[HSE06 + SOC] rynersonite (CaTa2O6), hole-type charge carriers (remark: The holes are so heavy that they may hop rather than move in bands, which the calculation assumes): Seebeck coefficient at 600 K and a carrier concentration of 1e+18 cm⁻³ = 846 μV/K, Seebeck coefficient at 600 K and a carrier concentration of 1e+19 cm⁻³ = 648 μV/K, Seebeck coefficient at 600 K and a carrier concentration of 1e+20 cm⁻³ = 450 μV/K, Seebeck coefficient at 600 K and a carrier concentration of 1e+21 cm⁻³ = 258 μV/K
[HSE06 + SOC] Al1 In1 N2 (Pna2_1, no. 33), hole-type charge carriers: Seebeck coefficient at 600 K and a carrier concentration of 1e+18 cm⁻³ = 765 μV/K, Seebeck coefficient at 600 K and a carrier concentration of 1e+19 cm⁻³ = 567 μV/K, Seebeck coefficient at 600 K and a carrier concentration of 1e+20 cm⁻³ = 371 μV/K, Seebeck coefficient at 600 K and a carrier concentration of 1e+21 cm⁻³ = 187 μV/K
[HSE06 + SOC] Al2 Si2 Sr3 (Immm, no. 71), hole-type charge carriers: Seebeck coefficient at 600 K and a carrier concentration of 1e+18 cm⁻³ = -4 μV/K, Seebeck coefficient at 600 K and a carrier concentration of 1e+19 cm⁻³ = -4 μV/K, Seebeck coefficient at 600 K and a carrier concentration of 1e+21 cm⁻³ = -8 μV/K
[r2SCAN + SOC] marcasite-type RuAs2 (Pnnm), electrons (remark: The undoped crystal's own electrons and holes change the coefficient by 10 μV/K or more up to 10¹⁸ per cm³ at 600 K and up to 10¹⁹ at 900 K, and the second set's often at heavier doping and lower temperature too. Those values hang on the gap, and on giving electrons and holes the same relaxation time. r2SCAN usually makes a gap too narrow. HSE06 gives these bands a gap of 0.97 eV): Seebeck coefficient at 600 K and a carrier concentration of 1e+18 cm⁻³ = -321 μV/K, Seebeck coefficient at 600 K and a carrier concentration of 1e+19 cm⁻³ = -433 μV/K, Seebeck coefficient at 600 K and a carrier concentration of 1e+20 cm⁻³ = -247 μV/K, Seebeck coefficient at 600 K and a carrier concentration of 1e+21 cm⁻³ = -102 μV/K